With DFT (r2SCAN), we obtain for NaLiSe (space group Pnma) a vibrational free energy at 50 K of 36 meV/atom, a vibrational free energy at 100 K of 33 meV/atom, a vibrational free energy at 200 K of 16 meV/atom, a vibrational free energy at 298 K of -11 meV/atom, a vibrational free energy at 600 K of -137 meV/atom and a vibrational free energy at 1000 K of -362 meV/atom.
With DFT (r2SCAN), we obtain for Be₂(BO₃)F (space group R3̄c) a vibrational free energy at 50 K of 117 meV/atom, a vibrational free energy at 100 K of 116 meV/atom, a vibrational free energy at 200 K of 111 meV/atom, a vibrational free energy at 298 K of 102 meV/atom, a vibrational free energy at 600 K of 48 meV/atom and a vibrational free energy at 1000 K of -72 meV/atom.